Task: estimate the PBE result for Nb3Ag (space group Cmmm).
Answer: cell volume (8 atoms) 143.1 Å³ and volume per atom 17.89 Å³